Calculated properties

Q: What does AM05 give for Hf3MnO in Pm-3m?
A: The wavenumber of the lowest-lying optical phonon at the Brillouin zone centre (negative if imaginary) is 108.4 cm-1.

Q: What does PET-OMat-S (machine-learned potential) give for ScNb2Mg in P4/mmm?
A: The wavenumber of the lowest-lying optical phonon at the Brillouin zone centre (negative if imaginary) is 152.3 cm-1.

Q: What does DFT-PBEsol give for Ga5N2P3 in R3m?
A: The wavenumber of the lowest-lying optical phonon at the Brillouin zone centre (negative if imaginary) is 57.89 cm-1.

Task: estimate the PET-OMat-S+D3(BJ) (machine-learned potential) result for AuPS2 in Pm.
Answer: wavenumber of the lowest-lying optical phonon at the Brillouin zone centre (negative if imaginary) 94.97 cm-1

Q: What does DFT-PBEsol give for Ba3Mg3AsN2H3 in R3?
A: The wavenumber of the lowest-lying optical phonon at the Brillouin zone centre (negative if imaginary) is 51.98 cm-1.

Task: estimate the DFT-HSE06 result for SrPtZn in P6_3/mmc (at the lattice parameters of BaPtZn).
Answer: wavenumber of the lowest-lying optical phonon at the Brillouin zone centre (negative if imaginary) 42.49 cm-1

Task: estimate the DFT-PBEsol result for Ta2PdSi2 in Immm.
Answer: wavenumber of the lowest-lying optical phonon at the Brillouin zone centre (negative if imaginary) 77.59 cm-1

Task: estimate the PET-OMat-S (machine-learned potential) result for Pd3Cu2In in P-6m2.
Answer: wavenumber of the lowest-lying optical phonon at the Brillouin zone centre (negative if imaginary) 49.62 cm-1

Q: What does PET-OMAD-S (machine-learned potential) give for MgZr2C in R-3m?
A: The wavenumber of the lowest-lying optical phonon at the Brillouin zone centre (negative if imaginary) is 128.4 cm-1.

Task: estimate the PET-OMat-S (machine-learned potential) result for B1 InAs (biaxially strained by +1% in the (001) plane).
Answer: wavenumber of the lowest-lying optical phonon at the Brillouin zone centre (negative if imaginary) 77.14 cm-1

Task: estimate the DFT-PBEsol result for KMgCuS2 in P2/c (under 1.5 GPa).
Answer: wavenumber of the lowest-lying optical phonon at the Brillouin zone centre (negative if imaginary) -28.20 cm-1

Task: estimate the EAM (force field) result for Zr4PtCu in I422.
Answer: wavenumber of the lowest-lying optical phonon at the Brillouin zone centre (negative if imaginary) 76.61 cm-1

Task: estimate the DFT (LDA) result for KTlBiH in P3m1.
Answer: wavenumber of the lowest-lying optical phonon at the Brillouin zone centre (negative if imaginary) 94.79 cm-1

Task: estimate the PET-MAD-S 1.6 (machine-learned potential) result for GaIn4P2As3 in Imm2.
Answer: wavenumber of the lowest-lying optical phonon at the Brillouin zone centre (negative if imaginary) 46.21 cm-1

Task: estimate the GFN1-xTB (tight binding) result for GaB3N2P2 in Imm2.
Answer: wavenumber of the lowest-lying optical phonon at the Brillouin zone centre (negative if imaginary) -144.3 cm-1

Task: estimate the PET-OMAD-S (machine-learned potential) result for AgRhSe2 in R-3m.
Answer: wavenumber of the lowest-lying optical phonon at the Brillouin zone centre (negative if imaginary) 46.38 cm-1

Q: What does PET-OMat-S (machine-learned potential) give for Ta3TiRh2 in P4mm?
A: The wavenumber of the lowest-lying optical phonon at the Brillouin zone centre (negative if imaginary) is 73.20 cm-1.

Q: What does DFT-HSE06 give for Pd5Sn in C2?
A: The wavenumber of the lowest-lying optical phonon at the Brillouin zone centre (negative if imaginary) is 65.86 cm-1.

Q: What does DFT-PBEsol give for Mg2Mn5STe6 in R3m (remark: not the ground state)?
A: The wavenumber of the lowest-lying optical phonon at the Brillouin zone centre (negative if imaginary) is 16.75 cm-1.

Task: estimate the DFT-r2SCAN result for Na7BiO6 in R3.
Answer: wavenumber of the lowest-lying optical phonon at the Brillouin zone centre (negative if imaginary) 83.27 cm-1, relative permittivity εr (electronic contribution, averaged over directions) 3.219 and direction-averaged n(0) 1.794

Task: estimate the DFT-r2SCAN result for Mg3BeSTe3 in R3m.
Answer: wavenumber of the lowest-lying optical phonon at the Brillouin zone centre (negative if imaginary) 65.23 cm-1, relative permittivity εr (electronic contribution, averaged over directions) 5.215, direction-averaged n(0) 2.284 and extraordinary minus ordinary refractive index -0.023

Q: What does DFT-PBEsol give for BaLaMnO4 in I4mm?
A: The wavenumber of the lowest-lying optical phonon at the Brillouin zone centre (negative if imaginary) is 84.45 cm-1.

Q: What does DFT-PBEsol give for BSb in P4_2/mnm?
A: The wavenumber of the lowest-lying optical phonon at the Brillouin zone centre (negative if imaginary) is 27.54 cm-1.

Task: estimate the r2SCAN+D3(BJ) result for TiSn2Se6 in C2/m (-3.6% uniaxial strain along [010], other dimensions held).
Answer: wavenumber of the lowest-lying optical phonon at the Brillouin zone centre (negative if imaginary) -90.76 cm-1